Calculated properties

UAlGe2 (space group P4/mmm, No. 123) by r2SCAN => mean atomic volume 19.0 Å^3/atom
Na2MgSiSe4 (space group I-42m, No. 121) by MACE-MPA-0 (machine-learned potential) => mean atomic volume 24.1 Å^3/atom
Bi4As3S (space group Pm, No. 6) by r2SCAN+rVV10 => Bi-6s N(E_F) per eV per Bi atom 0.012, Bi-6p N(E_F) per eV per Bi atom 0.52, As-4s N(E_F) per eV per As atom 0.068, As-4p N(E_F) per eV per As atom 0.11, S-3p N(E_F) per eV per S atom 0.13
Ta4FeRh (space group P4/mcc, No. 124) by r2SCAN + spin-orbit coupling => orbital moment per Fe atom (M ∥ c) 0.075 Bohr magnetons, μ_orb of Ta (spins ∥ a) -0.008 Bohr magnetons, μ_orb of Fe (spins ∥ a) 0.052 Bohr magnetons, μ_orb of Rh (spins ∥ a) 0.004 Bohr magnetons
amorphous Hf34Ti27La21Ba18 oxide by r2SCAN+rVV10 (remark: a learned potential made the glass) => dens. 6.466 g/cm³, elastic modulus 86.995 GPa, ⟨CN_cation⟩ 6.335, average bond length 2.307 Å, E_form -3.578 eV per atom
α-quartz SiO2 (space group P3221, No. 154), complex formed by a substitutional N impurity at the O site and the Cu interstitial (N_O–Cu_i) by HSE06 (remark: the host may rearrange around N_O–Cu_i(-2); shallow levels aren't counted) => minimum stable charge -2 e
Ra2LaMoO6 (space group C2/m, No. 12) by r2SCAN+U => O 2p orbital occupancy per atom 5.0, occupied O 2p band centre relative to the VBM -3.20 eV
ordered Ta1.5Nb1.5Sn (space group Pmm2, No. 25) by r2SCAN => average Bader charge of Ta 0.25 e, average Bader charge of Nb 0.37 e, average Bader charge of Sn -0.92 e
Rb3BAs2 (space group C2/c, No. 15) by r2SCAN+rVV10 => rubidium phonon band centre 68 cm-1, boron phonon band centre 537 cm-1, arsenic phonon band centre 122 cm-1
tarapacaite (K2CrO4) by PBE => enthalpy of formation -2.04 eV per atom; vs experimental value: formation enthalpy -1382.8 kJ/mol (298 K)
Ba3SrNb2O9(10-12) slab (space group P-3m1, No. 164) by r2SCAN => surface formation energy 0.70 J m⁻²
Y3Au4Al4 (space group Immm, No. 71) by r2SCAN => spectral reflectance R(λ) at 450 nm 34 %, spectral reflectance R(λ) at 550 nm 45 %, spectral reflectance R(λ) at 633 nm 60 %, spectral reflectance R(λ) at 650 nm 61 %